At the DFT (r2SCAN) level, Ti4Ge2N7 (R-3m) shows a total magnetic moment per atom of 0.00 μB/atom.
According to DFT (r2SCAN), AgZnAuSiTe₄ (#82) has a total magnetic moment per atom of 0.00 μB/atom.
At the r2SCAN+rVV10 level, Mg₂Cu (#70) shows a total magnetic moment per atom of 0.00 μB/atom.
At the DFT (r2SCAN) level, CoTi3S6 (P6322) shows a total magnetic moment per atom of 0.10 μB/atom. As measured, CoTi3S6 (phase not stated) has a saturation moment per atom of 0.05 μB (saturation moment, per intercalated metal atom).
According to hybrid DFT (HSE06), rutile MoO₂ (#136) (+3.6% [110]/[001] shear strain) has a total magnetic moment per atom of 0.67 μB/atom.
At the DFT (r2SCAN) level, Mn₂Pd₃In (#65) shows a total magnetic moment per atom of 0.00 μB/atom.
At the DFT (r2SCAN) level, Co₂CrTe₆ (#146) shows a total magnetic moment per atom of 0.00 μB/atom.
At the DFT (r2SCAN) level, MgTi₄ (#71) shows a total magnetic moment per atom of 0.00 μB/atom.
According to DFT (r2SCAN), chrisstanleyite (Ag₂Pd₃Se₄) has a total magnetic moment per atom of 0.00 μB/atom.
At the DFT (r2SCAN) level, pyrite-type SiO₂ (#205) shows a total magnetic moment per atom of 0.00 μB/atom.
At the r2SCAN+U level, Cs₄NpBr₇ (#12) shows a total magnetic moment per atom of 0.33 μB/atom.
At the DFT (r2SCAN) level, Ra₄GdIr₃O₁₂ (#166) shows a total magnetic moment per atom of 0.00 μB/atom.
According to r2SCAN+SOC, hexagonal InFeO₃ (#194) (pressurized to 3 GPa) (remark: not the ground state) has a total magnetic moment per atom of 1.00 μB/atom.
At the DFT (r2SCAN) level, FeRh₄Pt (#123) shows a total magnetic moment per atom of 0.00 μB/atom.
At the DFT (r2SCAN) level, Ba₂IrPtO₆ (#225) (remark: not the ground state; doubtful) shows a total magnetic moment per atom of 0.32 μB/atom.
At the DFT (r2SCAN) level, YZr₂Co₉ (#160) shows a total magnetic moment per atom of 0.95 μB/atom.